First-principles data

r2SCAN meta-GGA predicts that pyrite-type IrO$_2$ has a mean on-site force constant Φ$_{ii}$ of Ir of 616 N/m and a mean on-site force constant Φ$_{ii}$ of O of 299 N/m.

r2SCAN meta-GGA gives MnPd3O8 [R-3m] a mean on-site force constant Φ$_{ii}$ of Mn of 416 N/m, a mean on-site force constant Φ$_{ii}$ of Pd of 596 N/m and a mean on-site force constant Φ$_{ii}$ of O of 243 N/m.

r2SCAN meta-GGA predicts that Al$_8$C$_3$N$_4$ [#166] has a mean on-site force constant Φ$_{ii}$ of Al of 287 N/m, a mean on-site force constant Φ$_{ii}$ of C of 343 N/m and a mean on-site force constant Φ$_{ii}$ of N of 286 N/m.

r2SCAN meta-GGA gives Li16Ta2ON8 [R-3] a mean on-site force constant Φ$_{ii}$ of Li of 82 N/m, a mean on-site force constant Φ$_{ii}$ of Ta of 698 N/m, a mean on-site force constant Φ$_{ii}$ of O of 137 N/m and a mean on-site force constant Φ$_{ii}$ of N of 225 N/m.

r2SCAN+rVV10 predicts that Sb$_{10}$Se$_3$ [#166] has a mean on-site force constant Φ$_{ii}$ of Sb of 91 N/m and a mean on-site force constant Φ$_{ii}$ of Se of 55 N/m.

r2SCAN meta-GGA predicts that K$_3$GeO$_3$(NH$_2$) [#2] has a mean on-site force constant Φ$_{ii}$ of K of 47 N/m, a mean on-site force constant Φ$_{ii}$ of Ge of 565 N/m, a mean on-site force constant Φ$_{ii}$ of O of 190 N/m, a mean on-site force constant Φ$_{ii}$ of N of 570 N/m and a mean on-site force constant Φ$_{ii}$ of H of 247 N/m.

r2SCAN meta-GGA gives monoclinic LiYO$_2$ a mean on-site force constant Φ$_{ii}$ of Li of 74 N/m, a mean on-site force constant Φ$_{ii}$ of Y of 265 N/m and a mean on-site force constant Φ$_{ii}$ of O of 160 N/m.

r2SCAN meta-GGA gives Hf$_2$ZrNi$_4$Bi$_2$Sb$_2$ [#121] a mean on-site force constant Φ$_{ii}$ of Hf of 191 N/m, a mean on-site force constant Φ$_{ii}$ of Zr of 182 N/m, a mean on-site force constant Φ$_{ii}$ of Ni of 144 N/m, a mean on-site force constant Φ$_{ii}$ of Bi of 156 N/m and a mean on-site force constant Φ$_{ii}$ of Sb of 175 N/m.

r2SCAN meta-GGA predicts that BiAl₂SbO₈ [Cmmm, No. 65] has a mean on-site force constant Φ$_{ii}$ of Bi of 528 N/m, a mean on-site force constant Φ$_{ii}$ of Al of 249 N/m, a mean on-site force constant Φ$_{ii}$ of Sb of 601 N/m and a mean on-site force constant Φ$_{ii}$ of O of 252 N/m.

r2SCAN+rVV10 gives Rb2In2As2O [C2/m] a mean on-site force constant Φ$_{ii}$ of Rb of 32 N/m, a mean on-site force constant Φ$_{ii}$ of In of 156 N/m, a mean on-site force constant Φ$_{ii}$ of As of 105 N/m and a mean on-site force constant Φ$_{ii}$ of O of 123 N/m.

r2SCAN meta-GGA predicts that Cr$_5$Ge$_3$ [#140] has a mean on-site force constant Φ$_{ii}$ of Cr of 95 N/m and a mean on-site force constant Φ$_{ii}$ of Ge of 134 N/m.

r2SCAN meta-GGA predicts that RbPdAlF$_6$ [#62] has a mean on-site force constant Φ$_{ii}$ of Rb of 23 N/m, a mean on-site force constant Φ$_{ii}$ of Pd of 227 N/m, a mean on-site force constant Φ$_{ii}$ of Al of 395 N/m and a mean on-site force constant Φ$_{ii}$ of F of 136 N/m.